Formula, Space group, Theory, Result
lanthanum palladium gold germanide (La2Pd3AuGe4), No. 115, r²SCAN, mean Bader charge (La) 1.61 e; mean Bader charge (Pd) -0.75 e; mean Bader charge (Au) -0.80 e; mean Bader charge (Ge) -0.05 e
silver scandium neptunium oxide (Ag2ScNpO6), No. 14, r²SCAN, mean Bader charge (Ag) 0.74 e; mean Bader charge (Sc) 2.14 e; mean Bader charge (Np) 2.91 e; mean Bader charge (O) -1.09 e
CuHg2NiF8, P-1, r2SCAN+U, mean Bader charge (Cu) 1.42 e; mean Bader charge (Hg) 1.37 e; mean Bader charge (Ni) 1.51 e; mean Bader charge (F) -0.71 e
intermetallic W3Rh2Ir3, No. 71, r²SCAN, mean Bader charge (W) 1.00 e; mean Bader charge (Rh) -0.33 e; mean Bader charge (Ir) -0.78 e
wakefieldite (YVO4), -, r²SCAN, mean Bader charge (Y) 2.32 e; mean Bader charge (V) 2.27 e; mean Bader charge (O) -1.15 e
rhodium ruthenium sulfide (RhRuS4), No. 14, r²SCAN, mean Bader charge (Rh) 0.51 e; mean Bader charge (Ru) 0.68 e; mean Bader charge (S) -0.30 e
intermetallic Mg6ZnAl, No. 187, r²SCAN, mean Bader charge (Mg) 1.24 e; mean Bader charge (Al) -3.96 e
intermetallic MgRhIr2, No. 74, r²SCAN, mean Bader charge (Mg) 1.62 e; mean Bader charge (Rh) -0.43 e; mean Bader charge (Ir) -0.59 e